{"compound": "AgCrF4", "space_group": "P21/c, monoclinic", "method": "r2SCAN+U", "unit cell volume (Z = 2) [Å³]": 154.3}
{"compound": "InAlTe3", "space_group": "P21/m, monoclinic", "method": "r2SCAN+D3(BJ)", "unit cell volume (Z = 2) [Å³]": 349.1}
{"compound": "MoSeTe", "space_group": "C2/m", "method": "PBE+D3(BJ)", "unit cell volume [Å³]": 529.0, "number of atoms in the cell": 24}
{"compound": "CaCd", "space_group": "R-3m", "method": "DFT (PBEsol)", "remark": "doubtful", "unit cell volume (hexagonal axes, 6 atoms) [Å³]": 160.8}
{"compound": "LaNi", "space_group": "Cmcm, orthorhombic", "method": "r2SCAN0", "unit cell volume [Å³]": 182.6, "number of atoms in the cell": 8, "volume per atom [Å³]": 22.83}
{"compound": "MgZn3S4", "space_group": "P-43m, cubic", "method": "r2SCAN meta-GGA", "unit cell volume [Å³]": 162.2, "number of atoms in the cell": 8}
{"compound": "NaZnP", "space_group": "P-6m2, hexagonal", "method": "r2SCAN0+SOC", "unit cell volume [Å³]": 61.96, "number of formula units Z": 1, "volume per atom [Å³]": 20.65}
{"compound": "Ho2Mn5Rh6Co6", "space_group": "R3m, rhombohedral", "method": "DFT (PBE)", "unit cell volume (hexagonal axes, 57 atoms) [Å³]": 800.3, "volume per atom [Å³]": 14.04}